At the HSE06 with spin-orbit coupling level, CaSr2SbN (P4/mmm) shows an Eg,dir − Eg (HSE06+SOC) of 0.00 eV and a HSE06 band gap reduction due to spin-orbit coupling of 0.12 eV.
At the r2SCAN level, a neutral Si vacancy in Ba5Si8O21 (C2/c) (site 8f at 0.19 0.06 0.6, Si-rich) shows a change in net magnetic moment of 0.0 μB.
According to GW (G₀W₀@r²SCAN), ordered Hg0.125Cd0.875Te (F-43m) has a calculated E_gap of 1.45 eV.
At the r²SCAN+rVV10 level, C2H6SeSCl2 (P21) shows a calculated E_gap of 2.92 eV.
At the GFN1-xTB (tight binding) level, Ge3Si2C (I-4m2) shows an elastic tensor component C33 of 140.4 GPa, an elastic tensor component C44 of 44.78 GPa, a VRH Poisson's ratio of 0.315, a calculated Vickers hardness (empirical relation) of 6.074 GPa, an aggregate compressional wave velocity VP of 6.085 km/s and an aggregate shear-wave velocity VS of 3.163 km/s.
According to r²SCAN+SOC, valence-band holes in CuLa3SiS7 (P63) has a Seebeck coefficient (1e+18 cm⁻³ doping, 900 K) of 790 uV/K, a Seebeck coefficient (1e+19 cm⁻³ doping, 900 K) of 591 uV/K, a Seebeck coefficient (1e+20 cm⁻³ doping, 900 K) of 393 uV/K and a Seebeck coefficient (1e+21 cm⁻³ doping, 900 K) of 202 uV/K.
According to PET-OMat-S+D3(BJ) (machine-learned potential), Zn5CdTe6 (R3m) (remark: without LO-TO splitting) has a top zone-centre optical mode of 200 cm^-1.
At the r2SCAN level, PuBiLi2S4 (P2/m) shows an absolute value of the spin moment μS at the Pu site (SOC included) of 4.52 μB.
At the HSE06+SOC level, valence-band holes in GaInZnO4 (R3m) shows a maximum PF/τ at 300 K of 12 ×10¹⁰ W/(m K² s), a maximum PF/τ at 600 K of 27 ×10¹⁰ W/(m K² s) and a maximum PF/τ at 900 K of 39 ×10¹⁰ W/(m K² s).
At the r2SCAN level, Hf2Pt3 (I4/mmm) shows a hafnium electric field gradient (Vzz) of 3.72 ×10²¹ V/m², an electric field gradient asymmetry η at the hafnium nucleus of 0.00, an abs(CQ) for Hf of 303 MHz and a highest NQR transition frequency for Hf of 64.9 MHz.
According to r²SCAN+rVV10, SrSe3 (Pc) has a calculated E_gap of 0.71 eV.
At the r²SCAN+U level, MnSb2O6Te (C2/c) shows an effective mass of electrons along the crystallographic b axis of 0.50 m_e, an electron effective mass me* at 2° from a of 0.68 m_e and an electron effective mass me* at 2° from the (001) normal of 8.4 m_e.
According to r2SCAN, RhLaGe2 (Cmcm) has a shear modulus G of 42.6 GPa, a Young modulus of 113 GPa, a Poisson's ratio (μ) of 0.32, a ρ of 7.76 g/cm³, a hydrostatic bulk modulus of 106 GPa and an AU of 0.32.
According to r2SCAN, Ti5VIr2 (P-4m2) has an elastic stiffness C11 of 291 GPa, an elastic stiffness C12 of 123 GPa, an elastic stiffness C13 of 140 GPa, an elastic stiffness C33 of 265 GPa, an elastic stiffness C44 of 34.7 GPa and an elastic stiffness C66 of 55.3 GPa.
According to r2SCAN, Zn7P10 (Fdd2) has a conduction-band Fröhlich electron–phonon coupling constant of 0.554, a conduction-band polaron binding energy of 11 meV, an electron-polaron mass m_pol of 0.48 m_e, a Frohlich coupling strength for holes of 0.756, a hole polaron binding energy of 15 meV and a polaron mass for holes of 0.94 m_e.
According to r²SCAN with HSE06 band edges, F on S's site in sulvanite Cu3VS4 (P-43m) (in the growth that favours it most) has a formation energy at the VBM for charge state +1 of 1.00 eV, a formation energy at the VBM for charge state 0 of 1.83 eV and a formation energy at the VBM for charge state -1 of 3.58 eV.